orthorhombic CsBePO4 (space group Pnma), p-type conduction by HSE06+SOC => (PF/τ)_max (300 K) 13 ×10¹⁰ W/(m K² s), (PF/τ)_max (600 K) 22 ×10¹⁰ W/(m K² s), (PF/τ)_max (900 K) 27 ×10¹⁰ W/(m K² s)
tetragonal Ru2Si3, electron transport by r²SCAN+SOC (remark: The undoped crystal's own electrons and holes change the coefficient by 10 μV/K or more up to 10¹⁸ per cm³ at 600 K and up to 10¹⁹ at 900 K, and the second set's often at heavier doping and lower temperature too. Those values, of which some even have their sign reversed, hang on the gap, and on giving electrons and holes the same relaxation time. HSE06 gives these bands a gap of 0.87 eV) => (PF/τ)_max (300 K) 12 ×10¹⁰ W/(m K² s), (PF/τ)_max (600 K) 29 ×10¹⁰ W/(m K² s), (PF/τ)_max (900 K) 42 ×10¹⁰ W/(m K² s)